Ba3NiON2 (P4/mmm) was studied in HSE06, where its calculated band gap equals 2.0 eV.